Simulation summary

Task: estimate the r2SCAN result for orthorhombic Y3Au4Zn4 in #71.
Answer: formation energy -0.67 eV/atom

Q: What does r²SCAN+rVV10 give for tetragonal BaPdAs in #109?
A: The formation energy is -1.06 eV/atom.

Task: estimate the r²SCAN+rVV10 result for triclinic C14H15NO in #2.
Answer: formation energy -0.11 eV/atom

Q: What does r2SCAN give for orthorhombic Ba6AgIn5 in #65?
A: The formation energy is -0.47 eV/atom.

Q: What does PET-OMat-S (machine-learned potential) give for monoclinic Ba3Sc2Bi4 in #12?
A: The formation energy is -0.77 eV/atom.

Q: What does r²SCAN+SOC give for rhombohedral ordered SnSe0.2Te0.8 in #166?
A: The formation energy is -0.27 eV/atom.

Q: What does r2SCAN give for orthorhombic CsCdAuS2 in #67?
A: The formation energy is -0.89 eV/atom.

Task: estimate the r²SCAN+rVV10 result for monoclinic potassium tetraiodozincate in #4.
Answer: formation energy -1.27 eV/atom

Q: What does r²SCANh give for hexagonal LuNb3O6 in #193?
A: The formation energy is -2.99 eV/atom.

Q: What does r2SCAN give for TiMn2Ga5 in I4/mmm?
A: The formation energy is -0.31 eV/atom.

Q: What does r²SCAN+rVV10 give for monoclinic HfWO5 in #14?
A: The formation energy is -2.95 eV/atom.

Task: estimate the rSCAN result for cubic Ti3Rh in #225 (remark: not the ground state).
Answer: formation energy -0.43 eV/atom